DFT results

SrCa3Cu (Pm-3m) | r²SCAN | reflectance (450 nm) 63 % | reflectance (550 nm) 67 % | reflectance (633 nm) 69 % | reflectance (650 nm) 69 %
LaPt3Ge (I4mm) | r²SCAN | reflectance (450 nm) 46 % | reflectance (550 nm) 55 % | reflectance (633 nm) 49 % | reflectance (650 nm) 48 %
LaAuPb (P63/mmc) | r²SCAN | reflectance (450 nm) 42 % | reflectance (550 nm) 49 % | reflectance (633 nm) 52 % | reflectance (650 nm) 52 %
Li4Yb3Ge2N6 (C2/m) | r²SCAN | reflectance (450 nm) 17 % | reflectance (550 nm) 14 % | reflectance (633 nm) 16 % | reflectance (650 nm) 17 %